Simulation summary

[r2SCAN+U shifted to the HSE06 gap] tetragonal CaMnF4 [I4/mcm]: long-wavelength index of refraction = 1.50, ε∞ = 2.25, optical constant n at 589 nm = 1.51, Δn (long-wavelength limit) = 0.001, birefringence at 589 nm = 0.001, Abbe number (νd) = 85